DFT results

Compound  Space group  System  Functional  Result
I41/a SrAu2O4(100) on Pmn21 Cu2HgSiS4(110)  -  -  r²SCAN+rVV10 with HSE06 band edges  valence offset (film less substrate) -1.07 eV; conduction offset (film less substrate) 0.42 eV
Rh3PtGa2  P2/m, no. 10  +2% biaxial strain in the (001) plane  HISS  density of states within about 0.2 eV of the Fermi level 0.433 states/eV per atom; energy relative to the unstrained cell 12.78 meV/atom; mean in-plane stress, positive in tension 6.650 GPa